LiMn₄O₈ [P2₁2₁2₁] by r2SCAN+U -> isochoric heat capacity (50 K) 16 J/(mol K), isochoric heat capacity (100 K) 58 J/(mol K), isochoric heat capacity (200 K) 162 J/(mol K), isochoric heat capacity (298 K) 228 J/(mol K), isochoric heat capacity (600 K) 295 J/(mol K), isochoric heat capacity (1000 K) 313 J/(mol K)